At the DFT (r2SCAN) level, Cr₃SnN in P4̄m2, #115 shows a vibrational entropy (50 K) of 12.0 J/(mol K), a vibrational entropy (100 K) of 43.5 J/(mol K), a vibrational entropy (200 K) of 100.0 J/(mol K), a vibrational entropy (298 K) of 141.5 J/(mol K), a vibrational entropy (600 K) of 222.5 J/(mol K) and a vibrational entropy (1000 K) of 284.5 J/(mol K).

At the DFT (r2SCAN) level, RhPO4 in Imma shows a vibrational entropy (50 K) of 3.6 J/(mol K), a vibrational entropy (100 K) of 16.2 J/(mol K), a vibrational entropy (200 K) of 50.4 J/(mol K), a vibrational entropy (298 K) of 83.4 J/(mol K), a vibrational entropy (600 K) of 162.6 J/(mol K) and a vibrational entropy (1000 K) of 231.6 J/(mol K).

According to DFT (r2SCAN), VAu₄ in I4/m, #87 has a vibrational entropy (50 K) of 38.0 J/(mol K), a vibrational entropy (100 K) of 96.0 J/(mol K), a vibrational entropy (200 K) of 172.5 J/(mol K), a vibrational entropy (298 K) of 220.5 J/(mol K), a vibrational entropy (600 K) of 306.5 J/(mol K) and a vibrational entropy (1000 K) of 369.5 J/(mol K).

According to r²SCAN+rVV10, SrAl₂Te₄ in I422, #97 has a vibrational entropy (50 K) of 52.5 J/(mol K), a vibrational entropy (100 K) of 122.5 J/(mol K), a vibrational entropy (200 K) of 219.1 J/(mol K), a vibrational entropy (298 K) of 282.8 J/(mol K), a vibrational entropy (600 K) of 401.1 J/(mol K) and a vibrational entropy (1000 K) of 489.3 J/(mol K).

At the DFT (r2SCAN) level, Co3Sn2S2 in R-3m shows a vibrational entropy (50 K) of 18.2 J/(mol K), a vibrational entropy (100 K) of 64.4 J/(mol K), a vibrational entropy (200 K) of 147.0 J/(mol K), a vibrational entropy (298 K) of 206.5 J/(mol K), a vibrational entropy (600 K) of 322.0 J/(mol K) and a vibrational entropy (1000 K) of 409.5 J/(mol K).

At the DFT (r2SCAN) level, NaTiVS₄ in Cm, #8 shows a vibrational entropy (50 K) of 15.4 J/(mol K), a vibrational entropy (100 K) of 56.0 J/(mol K), a vibrational entropy (200 K) of 136.5 J/(mol K), a vibrational entropy (298 K) of 196.7 J/(mol K), a vibrational entropy (600 K) of 312.2 J/(mol K) and a vibrational entropy (1000 K) of 399.7 J/(mol K).

According to r²SCAN+U, Bi₂NiGeO₆ in R3, #146 has a vibrational entropy (50 K) of 22 J/(mol K), a vibrational entropy (100 K) of 66 J/(mol K), a vibrational entropy (200 K) of 154 J/(mol K), a vibrational entropy (298 K) of 227 J/(mol K), a vibrational entropy (600 K) of 381 J/(mol K) and a vibrational entropy (1000 K) of 504 J/(mol K).

According to DFT (r2SCAN), Ba₄Al₅ in P6₃/mmc, #194 has a vibrational entropy (50 K) of 56.7 J/(mol K), a vibrational entropy (100 K) of 143.1 J/(mol K), a vibrational entropy (200 K) of 269.1 J/(mol K), a vibrational entropy (298 K) of 352.8 J/(mol K), a vibrational entropy (600 K) of 505.8 J/(mol K) and a vibrational entropy (1000 K) of 619.2 J/(mol K).